First-principles data

melt-quenched amorphous Si<sub>79</sub>H<sub>21</sub> (ρ = 2.302 g/cm³) by r2SCAN+rVV10 (remark: a learned potential made the glass) -> p 4.9 GPa
melt-quenched amorphous Si<sub>52</sub>B<sub>42</sub>C<sub>6</sub> (ρ = 2.485 g/cm³) by r2SCAN+rVV10 (remark: a learned potential made the glass) -> p 0.0 GPa
melt-quenched amorphous Si<sub>42</sub>C<sub>58</sub> (ρ = 2.608 g/cm³) by r2SCAN+rVV10 (remark: a learned potential made the glass) -> p -8.0 GPa
melt-quenched amorphous C<sub>57</sub>H<sub>43</sub> (ρ = 1.752 g/cm³) by r2SCAN+rVV10 (remark: a learned potential made the glass) -> p 5.9 GPa